1. B4In5Ir9 in P-62m: r²SCAN formation energy relative to the convex hull 0.0 meV/atom, cohesive energy Ec 5.90 eV per atom, total DOS at the Fermi energy 0.34 per eV per atom, bare Sommerfeld coefficient 14.4 mJ/(mol K²), density 13.92 g/cm3, energy of formation including the spin-orbit interaction -0.273 eV per atom
2. CuGa6Sr in P4/mmm: r²SCAN formation energy relative to the convex hull 0.0 meV/atom, cohesive energy Ec 3.18 eV per atom, total DOS at the Fermi energy 0.23 per eV per atom, bare Sommerfeld coefficient 4.40 mJ/(mol K²), density 6.26 g/cm3
3. V14WZr in Cmmm: r²SCAN formation energy relative to the convex hull 61 meV/atom, cohesive energy Ec 4.90 eV per atom, total DOS at the Fermi energy 1.15 per eV per atom, bare Sommerfeld coefficient 43.2 mJ/(mol K²), density 7.16 g/cm3, energy of formation including the spin-orbit interaction 0.043 eV per atom
4. Ca2MgZn5 in Cmcm: r²SCAN formation energy relative to the convex hull 88 meV/atom, cohesive energy Ec 1.84 eV per atom, total DOS at the Fermi energy 0.48 per eV per atom, bare Sommerfeld coefficient 9.12 mJ/(mol K²), density 4.31 g/cm3
5. PtTe2 in Pnma: r2SCAN+rVV10 formation energy relative to the convex hull 90 meV/atom, cohesive energy Ec 4.05 eV per atom, total DOS at the Fermi energy 0.40 per eV per atom, bare Sommerfeld coefficient 2.79 mJ/(mol K²), density 9.58 g/cm3, energy of formation including the spin-orbit interaction -0.316 eV per atom [expt.: PtTe2 (CdI2 type, P-3m1): density 9.8 g/cm³ (single crystal, slightly Pt-deficient, trace S, hydrostatic weighing); PtTe2 (P-3m1): formation enthalpy -14 kcal/mol (298 K)]
6. BiNi2O6Sn in R3: r²SCAN formation energy relative to the convex hull 103 meV/atom, cohesive energy Ec 4.50 eV per atom, total DOS at the Fermi energy 0.06 per eV per atom, bare Sommerfeld coefficient 1.5 mJ/(mol K²), density 7.75 g/cm3, energy of formation including the spin-orbit interaction -1.256 eV per atom
7. Au3Ba2PdSn4 in P-4m2: r²SCAN formation energy relative to the convex hull 5 meV/atom, cohesive energy Ec 3.81 eV per atom, total DOS at the Fermi energy 0.47 per eV per atom, bare Sommerfeld coefficient 11.1 mJ/(mol K²), density 9.29 g/cm3, energy of formation including the spin-orbit interaction -0.674 eV per atom
8. Ag2La3Ru in P2/m: r²SCAN formation energy relative to the convex hull 57 meV/atom, cohesive energy Ec 4.22 eV per atom, total DOS at the Fermi energy 0.81 per eV per atom, bare Sommerfeld coefficient 11.52 mJ/(mol K²), density 7.86 g/cm3